Computed values

Au1 La1 Y1 [No. 38]; r2SCAN meta-GGA; electronic density of states at the Fermi level N(E$_F$) 0.78 per eV per atom
Zr3SiO8 [I-42m], Si on Zr's site, site 4d at 0 0.5 0.25, in the growth that favours it most; r2SCAN with HSE06 band edges; formation energy at the VBM for charge state 0 1.44 eV
Ti6Co5Pt [Immm]; r2SCAN meta-GGA; occupation n_3d per Ti atom 2.9; Ti 3d-band center vs. E$_F$ (occupied states) -2.34 eV; occupation n_3d per Co atom 7.8; Co 3d-band center vs. E$_F$ (occupied states) -2.70 eV; occupation n_5d per Pt atom 8.8; Pt 5d-band center vs. E$_F$ (occupied states) -4.90 eV
O5 Ti2 V1 [No. 15]; r2SCAN+U; m$_e$* 1.70 m_e
Cl6 K1 Sc1 V1 [No. 163]; r2SCAN+U+rVV10; V magnetic moment 2.49 Bohr magnetons
Al2 O4 Pb1 [No. 63]; HSE06 hybrid DFT; theoretical smallest valence-to-conduction band separation at the same k-point 4.45 eV
Bi5 La1 Mn2 Sn1 [No. 123]; r2SCAN+rVV10; density 9.28 g/cm3; E$_{hull}$ (compound itself excluded from the hull) 292 meV/atom; cohesive energy 3.07 eV per atom; total DOS at the Fermi energy 0.59 per eV per atom
Ga3 Rh4 Y2 [No. 64]; r2SCAN meta-GGA; occupation n_4p per Ga atom 2.1; Ga 4p-band center vs. E$_F$ (occupied states) -3.20 eV
Cd2 H2 O6 S1 [No. 15]; r2SCAN meta-GGA; wavenumber ν̃ of the most intense IR line 3653 cm^-1; infrared intensity I$_{IR}$ of the strongest IR-active phonon 1113 km/mol; total integrated IR intensity 6264 km/mol; max. polar LO freq. 3674 cm^-1
Hf1 Mn1 O6 Ti1 [No. 102]; r2SCAN+U and HSE06; total (electronic + ionic) dielectric constant 38.4
ordered Hf$_{0.5}$Zr$_{0.5}$PtSe$_2$Te$_2$ [No. 12]; optB88-vdW (remark: doubtful: it includes the strain energy of another functional's geometry); alloy formation enthalpy from the P-3m1 parent compounds HfPtSe$_2$Te$_2$ and ZrPtSe$_2$Te$_2$ 0.185 meV/atom
Br4 Cu3 Li1 [No. 121]; r2SCAN shifted to the HSE06 gap; static index of refraction (electronic only) 1.97; electronic contribution to the dielectric constant 3.86; optical constant n at 589 nm 2.03; static electronic birefringence 0.001; Δn(589 nm) 0.001; ν$_d$ 16
Ca2 Mn6 Sc1 Si6 [No. 139]; r2SCAN + SOC; anisotropy constant K 0.40 MJ/m³; anisotropy energy E$_{ani}$ 0.10 meV per magnetic atom
Ca1 Mg2 Se3 [No. 71], on the lattice of CaMg2S3; evGW0@r2SCAN; theoretical energy gap 3.87 eV
Mg2Ge3O8 [P63mc], neutral Mg vacancy (6-fold site), 26-atom cell; r2SCAN meta-GGA; net spin magnetisation per cell 2 Bohr magnetons; highest spin magnetic moment among all atomic sites 0.373 Bohr magnetons
Co3 Cu1 In1 Sn1 [No. 156]; SevenNet-l3i5 (machine-learned potential) (remark: without LO-TO splitting); top zone-centre optical mode 230 cm^-1
hafnon (HfSiO$_4$), aluminum–fluorine defect pair (Al$_\text{Si}$–F$_\text{O}$); HSE06 hybrid DFT; metastable (0/-1) defect level above the top of the valence band 7.00 eV; metastable (0/-1) defect level below the bottom of the conduction band 0.24 eV
BaMg2RhZn [P4/mmm]; r2SCAN meta-GGA; spectral reflectance R(λ) at 450 nm 37 %; spectral reflectance R(λ) at 550 nm 42 %; spectral reflectance R(λ) at 633 nm 39 %; spectral reflectance R(λ) at 650 nm 38 %
Ag2 Ba1 Mg4 [No. 166]; r2SCAN meta-GGA; zz component of the Ba electric-field-gradient tensor in its principal axis system -7.65 ×10²¹ V/m²; η of the EFG at Ba 0.00; size of the Ba NMR quadrupolar coupling C$_Q$ 43.7 MHz; highest nuclear quadrupole resonance frequency of barium 21.8 MHz; zz component of the Ag electric-field-gradient tensor in its principal axis system 6.37 ×10²¹ V/m²; η of the EFG at Ag 0.00
InAl4P3As2 [R3m]; r2SCAN meta-GGA; harmonic average of the effective mass of holes over crystal directions 0.354 m_e
In3 La8 Sn1 [No. 59]; r2SCAN meta-GGA; formation energy per atom -0.56 eV per atom
GeTaF7 [P21]; HSE06 hybrid DFT; theoretical energy gap 5.77 eV
Ca2Cu(Te2O4F2)(TeO3)2 [P-1]; r2SCAN meta-GGA; separation of the two highest valence bands in the VBM spin channel 0.49 eV
K3 Np1 S6 V2 [No. 12]; r2SCAN meta-GGA; saturation magnetization 0.34 T; electron spin polarisation at ε$_F$ 100 %
Au4 In1 Sb2 [No. 2]; r2SCAN meta-GGA; occupation n_5s per Sb atom 1.8; Sb 5s-band center vs. E$_F$ (occupied states) -9.35 eV; occupation n_5p per Sb atom 3.4; Sb 5p-band center vs. E$_F$ (occupied states) -3.57 eV
Cr3 Mn1 [No. 123]; r2SCAN + SOC; spin part of the magnetisation 0.19 T
Ag4 Au2 Sn1 [No. 12]; r2SCAN meta-GGA; interband ε$_2$ at 3 eV 7.8; interband ε$_2$ at 5 eV 4.1
ordered SrGe$_{0.25}$Si$_{0.75}$ [No. 25]; r2SCAN meta-GGA; average net Bader charge per Sr atom 1.29 e; average net Bader charge per Ge atom -1.36 e; average net Bader charge per Si atom -1.27 e
Zn2Fe2OTe3 [P-4m2], (001) surface, ending in half a plane of Te over Fe, Te and Fe, from the bulk band edges; r2SCAN meta-GGA; surface electron affinity 5.26 eV
Ba2 O6 S1 Sr1 [No. 225]; DFT-LDA; formation energy per atom -2.58 eV per atom
Cu2 Mg3 Y2 [No. 12]; r2SCAN meta-GGA; unscreened Drude plasma energy 4.46 eV; minimum unscreened ħω_p over polarizations 3.90 eV; first (lowest) plasmon energy 12.02 eV; quasi-static Q$_{LSPR}$ (−ε$_1$/ε$_2$) at 633 nm 0.76; solar absorptance at zero transmittance 31 %; visible transmittance T$_{vis}$ at a film thickness of 10 nm 34 %
C14H15N3O [P21]; r2SCAN+rVV10; bulk modulus B$_0$ 13 GPa